When MnCoNiLi3O6 (C2) is calculated with BLYP (remark: in its own antiferromagnetic order), the net magnetic moment is 0.00 μB/formula unit.
When SnHfV2S8 (P2/m) is calculated with BEEF-vdW (remark: another spin order may be lower), the total magnetic moment is 1.76 μB per formula unit.
When NaLi3CrO5 (P-1) is calculated with DFT-r2SCAN, the net magnetic moment is 0.00 μB per formula unit.
We ran DFT-PBE on DyPdGa2 intermetallic (Cmcm) (remark: 4f moments left out) and found that its net magnetic moment is 0.00 μB per formula unit.
When Ti2FeIr intermetallic (Fm-3m) is calculated with PBEsol+SOC, the net magnetic moment is 0.76 μB per formula unit.
We ran DFT-r2SCAN on FeAl2O4F (P1) (remark: another spin order may be lower) and found that its total spin moment is 1.66 μB per formula unit.
When the beryllium gallium iodide BeGa2I4 (P21) is calculated with DFT-r2SCAN, the net magnetic moment is 0.00 μB/formula unit.
We ran DFT-r2SCAN on NiAlSi (P4/nmm) and found that its total magnetic moment is 0.00 μB per formula unit.
We ran r²SCAN+U on SrLaFeVO6 (P1) and found that its total spin moment per formula unit is 0.00 μB.
When Cs2LiPSe4 (Fddd) is calculated with DFT-r2SCAN, the total magnetic moment is 0.00 μB/formula unit.
When WO3 (Pnma) is calculated with HSE06+D3, the net moment is 0.00 μB/formula unit.
When the calcium platinum boride Ca2Pt9B6 (P6/mmm) is calculated with DFT-r2SCAN, the net magnetic moment is 0.00 μB/formula unit.
We ran HSE12 on VCu3 intermetallic (Pm-3m) (remark: another spin order may be lower) and found that its magnetic moment per formula unit is 3.92 μB.
We ran r²SCANh on the copper molybdenum telluride Cu2MoTe4 (I-42m) and found that its magnetic moment per formula unit is 0.00 μB.
We ran DFT-r2SCAN on CaO4 (I41/amd) and found that its total spin moment is 0.00 μB per formula unit.
We ran r²SCAN+rVV10 on the rhenium ruthenium phosphide Re2RuP3 (Pnma) and found that its total magnetic moment per formula unit is 0.00 μB.
When kyawthuite (BiSbO4) (C2/c) is calculated with r²SCAN+rVV10, the net magnetic moment is 0.00 μB per formula unit.
When the magnesium sulfide MgS (Pnma) is calculated with DFT-r2SCAN, the magnetic moment per formula unit is 0.00 μB.
When Sc2Mo3Si4 (Pnma) is calculated with DFT-r2SCAN, the net magnetic moment is 0.00 μB per formula unit.
When Fe2TaSn intermetallic (Fm-3m) is calculated with DFT-r2SCAN, the magnetic moment is 0.00 μB per formula unit.
We ran r²SCAN+U+rVV10 on CsMnCl3 (Pm-3m) and found that its total spin moment is 0.00 μB/formula unit.
When the calcium iron cobalt boride CaFeCoB2 (I-4m2) is calculated with DFT-r2SCAN, the total spin moment is 0.00 μB per formula unit.
When MoCuAl2 intermetallic (P4/mmm) is calculated with PBEsol+SOC, the net moment per formula unit is 0.26 μB.
We ran DFT-r2SCAN on LiLuAu2 (Fm-3m) and found that its magnetic moment is 0.00 μB per formula unit.